First-principles data

Cs₂Hg₃S₄ (space group Ibam), hole carriers; HSE06 + SOC (remark: The holes are so heavy that they may hop rather than move in bands, which the calculation assumes); Seebeck coefficient at 600 K and a carrier concentration of 1e+18 cm⁻³ 807 μV/K; Seebeck coefficient at 600 K and a carrier concentration of 1e+19 cm⁻³ 609 μV/K; Seebeck coefficient at 600 K and a carrier concentration of 1e+20 cm⁻³ 411 μV/K; Seebeck coefficient at 600 K and a carrier concentration of 1e+21 cm⁻³ 218 μV/K
RbPrS₂ (space group R3̄m), n-type carriers; HSE06; Seebeck coefficient at 600 K and a carrier concentration of 1e+18 cm⁻³ -623 μV/K; Seebeck coefficient at 600 K and a carrier concentration of 1e+19 cm⁻³ -425 μV/K; Seebeck coefficient at 600 K and a carrier concentration of 1e+20 cm⁻³ -233 μV/K; Seebeck coefficient at 600 K and a carrier concentration of 1e+21 cm⁻³ -81 μV/K
SrAgSF (space group P4/nmm), n-type carriers; r2SCAN + SOC; Seebeck coefficient at 600 K and a carrier concentration of 1e+18 cm⁻³ -466 μV/K; Seebeck coefficient at 600 K and a carrier concentration of 1e+19 cm⁻³ -272 μV/K; Seebeck coefficient at 600 K and a carrier concentration of 1e+20 cm⁻³ -108 μV/K
Ba₃ZrTi₂O₉ (space group P3̄m1), n-type carriers; HSE06 + SOC; Seebeck coefficient at 600 K and a carrier concentration of 1e+18 cm⁻³ -701 μV/K; Seebeck coefficient at 600 K and a carrier concentration of 1e+19 cm⁻³ -503 μV/K; Seebeck coefficient at 600 K and a carrier concentration of 1e+20 cm⁻³ -308 μV/K; Seebeck coefficient at 600 K and a carrier concentration of 1e+21 cm⁻³ -134 μV/K
Bi4Se5S (space group C2/m), holes; r2SCAN + SOC (remark: The undoped crystal's own electrons and holes change the coefficient by 10 μV/K or more up to 10²⁰ per cm³ at 300 K, up to 10²¹ at 600 K and up to 10²¹ at 900 K, and the second set's often at heavier doping and lower temperature too. Those values, of which some even have their sign reversed, hang on the overlap, and on giving electrons and holes the same relaxation time. r2SCAN can close a real gap. HSE06 gives these bands a gap of 0.07 eV); Seebeck coefficient at 600 K and a carrier concentration of 1e+18 cm⁻³ -64 μV/K; Seebeck coefficient at 600 K and a carrier concentration of 1e+19 cm⁻³ -59 μV/K; Seebeck coefficient at 600 K and a carrier concentration of 1e+20 cm⁻³ -4 μV/K; Seebeck coefficient at 600 K and a carrier concentration of 1e+21 cm⁻³ 108 μV/K
Bi2ZnTiO6 (space group Cm), holes; HSE06 + SOC; Seebeck coefficient at 600 K and a carrier concentration of 1e+18 cm⁻³ 614 μV/K; Seebeck coefficient at 600 K and a carrier concentration of 1e+19 cm⁻³ 416 μV/K; Seebeck coefficient at 600 K and a carrier concentration of 1e+20 cm⁻³ 218 μV/K; Seebeck coefficient at 600 K and a carrier concentration of 1e+21 cm⁻³ 51 μV/K
CaBeB₂O₅ (space group P2₁/c), hole carriers; r2SCAN + SOC (remark: The holes are so heavy that they may hop rather than move in bands, which the calculation assumes); Seebeck coefficient at 600 K and a carrier concentration of 1e+18 cm⁻³ 820 μV/K; Seebeck coefficient at 600 K and a carrier concentration of 1e+19 cm⁻³ 621 μV/K; Seebeck coefficient at 600 K and a carrier concentration of 1e+20 cm⁻³ 423 μV/K; Seebeck coefficient at 600 K and a carrier concentration of 1e+21 cm⁻³ 226 μV/K
Na2La2Ti3O10 (space group I4/mmm), electrons; HSE06 + SOC; Seebeck coefficient at 600 K and a carrier concentration of 1e+18 cm⁻³ -525 μV/K; Seebeck coefficient at 600 K and a carrier concentration of 1e+19 cm⁻³ -327 μV/K; Seebeck coefficient at 600 K and a carrier concentration of 1e+20 cm⁻³ -132 μV/K
InSb₂S₄F (space group C2/m), hole carriers; r2SCAN + SOC; Seebeck coefficient at 600 K and a carrier concentration of 1e+18 cm⁻³ 671 μV/K; Seebeck coefficient at 600 K and a carrier concentration of 1e+19 cm⁻³ 472 μV/K; Seebeck coefficient at 600 K and a carrier concentration of 1e+20 cm⁻³ 276 μV/K; Seebeck coefficient at 600 K and a carrier concentration of 1e+21 cm⁻³ 107 μV/K
CuMgInTe₃ (space group Cm), hole carriers; r2SCAN + SOC (remark: The undoped crystal's own electrons and holes change the coefficient by 10 μV/K or more up to 10¹⁸ per cm³ at 900 K, and the second set's often at heavier doping and lower temperature too. Those values hang on the gap, and on giving electrons and holes the same relaxation time. r2SCAN usually makes a gap too narrow. HSE06 gives these bands a gap of 1.24 eV); Seebeck coefficient at 600 K and a carrier concentration of 1e+18 cm⁻³ 580 μV/K; Seebeck coefficient at 600 K and a carrier concentration of 1e+19 cm⁻³ 385 μV/K; Seebeck coefficient at 600 K and a carrier concentration of 1e+20 cm⁻³ 209 μV/K; Seebeck coefficient at 600 K and a carrier concentration of 1e+21 cm⁻³ 71 μV/K
RbAuBr₄ (space group P2₁/c), hole carriers; r2SCAN + SOC (remark: The undoped crystal's own electrons and holes change the coefficient by 10 μV/K or more up to 10¹⁸ per cm³ at 900 K, and the second set's often at heavier doping and lower temperature too. Those values hang on the gap, and on giving electrons and holes the same relaxation time. r2SCAN usually makes a gap too narrow; The holes are so heavy that they may hop rather than move in bands, which the calculation assumes); Seebeck coefficient at 600 K and a carrier concentration of 1e+18 cm⁻³ 810 μV/K; Seebeck coefficient at 600 K and a carrier concentration of 1e+19 cm⁻³ 612 μV/K; Seebeck coefficient at 600 K and a carrier concentration of 1e+20 cm⁻³ 414 μV/K; Seebeck coefficient at 600 K and a carrier concentration of 1e+21 cm⁻³ 217 μV/K
ε-InSe (space group P-6m2), holes; r2SCAN + SOC (remark: The undoped crystal's own electrons and holes change the coefficient by 10 μV/K or more up to 10¹⁸ per cm³ at 900 K, and the second set's often at heavier doping and lower temperature too. Those values hang on the gap, and on giving electrons and holes the same relaxation time. r2SCAN usually makes a gap too narrow. HSE06 gives these bands a gap of 1.13 eV); Seebeck coefficient at 600 K and a carrier concentration of 1e+18 cm⁻³ 511 μV/K; Seebeck coefficient at 600 K and a carrier concentration of 1e+19 cm⁻³ 316 μV/K; Seebeck coefficient at 600 K and a carrier concentration of 1e+20 cm⁻³ 137 μV/K